Calculated properties

formula & space group & method & remark & result \\
\hline
MnSc$_2$CrO$_6$ & P2$_1$/c & r2SCAN+U and HSE06 & - & electronic permittivity 4.89; ionic permittivity 12.3; refractive index 2.21; birefringence 0.165; reflectance below the gap 0.142; electronic polarisability 13.9 Å³ per formula unit \\
Hf$_7$ZrO$_{16}$ & I$\bar{4}$m2 & HSE06 & - & electronic permittivity 4.48; refractive index 2.12; birefringence 0.094; reflectance below the gap 0.128; electronic polarisability 34.2 Å³ per formula unit \\
Sr$_2$HfZrO$_6$ & Fm$\bar{3}$m & HSE06 & - & electronic permittivity 3.93; refractive index 1.98; birefringence 0.000; reflectance below the gap 0.108; electronic polarisability 16.6 Å³ per formula unit \\
CuInSnSe$_4$ & I$\bar{4}$ & HSE06 & - & electronic permittivity 7.76; refractive index 2.78; birefringence 0.049; reflectance below the gap 0.222; electronic polarisability 30.5 Å³ per formula unit \\
Li3CuO3 & P42/mnm & HSE06 & - & electronic permittivity 3.86; refractive index 1.96; birefringence 0.482; reflectance below the gap 0.106; electronic polarisability 7.78 Å³ per formula unit \\
Sm$_2$MnTiO$_6$ & P2$_1$/c & HSE06, on the structure from r2SCAN+U & - & electronic permittivity 4.71 \\
Mg$_3$Sn$_2$O$_7$ & Cmc2$_1$ & HSE06 & - & electronic permittivity 3.49; refractive index 1.87; birefringence 0.017; reflectance below the gap 0.092; electronic polarisability 14.3 Å³ per formula unit \\
Be2Si2As3P & C2 & HSE06 & - & electronic permittivity 9.11; refractive index 3.02; birefringence 0.029; reflectance below the gap 0.252; electronic polarisability 25.6 Å³ per formula unit \\
BaCa2F6 & C2/m & HSE06 & - & electronic permittivity 1.92; refractive index 1.39; birefringence 0.020; reflectance below the gap 0.026; electronic polarisability 9.72 Å³ per formula unit \\
Lu4Zr3O12 & P-1 & HSE06 & - & electronic permittivity 4.01; refractive index 2.00; birefringence 0.048; reflectance below the gap 0.112; electronic polarisability 28.9 Å³ per formula unit \\
Ruddlesden–Popper Sr$_2$FeO$_3$F & - & HSE06 & - & electronic permittivity 3.64; refractive index 1.91; birefringence 0.163; reflectance below the gap 0.097; electronic polarisability 11.0 Å³ per formula unit \\
Ag$_5$Bi$_2$F$_{12}$ & C2/m & r2SCAN and HSE06 & has imaginary modes & electronic permittivity 4.24; refractive index 2.06; birefringence 0.519; reflectance below the gap 0.120; electronic polarisability 33.9 Å³ per formula unit; highest polar longitudinal frequency 432 cm-1 \\